Simulation summary

SbO in Pm-3m
functional: MACE-MPA-0 (machine-learned potential)
conventional cell volume: 102.2 Å³
number of formula units Z: 3

K4Cu4Se3S in Imm2
functional: PBEsol
conventional cell volume (24 atoms): 550.3 Å³

Gd3RhZn2 in P4/mmm
functional: r2SCAN
conventional cell volume: 132.8 Å³
number of atoms in the cell: 6
volume per atom: 22.14 Å³

CaHfBi2 in C2/m
functional: HSE06
conventional cell volume (Z = 2): 237.9 Å³

ZrCl3 in Pnna
functional: r2SCAN+rVV10
conventional cell volume: 383.7 Å³
number of atoms in the cell: 16

NaBiO2 in R-3m
functional: MACE-MPA-0 (machine-learned potential)
conventional cell volume (hexagonal axes): 188.6 Å³
number of formula units Z: 3

FeIr2Pd in R3m
functional: r2SCAN
conventional cell volume (hexagonal axes, Z = 3): 166.8 Å³

VFeIrGe in F-43m
functional: SevenNet-l3i5 (machine-learned potential)
remark: not the ground state
conventional cell volume: 211.6 Å³
number of atoms in the cell: 16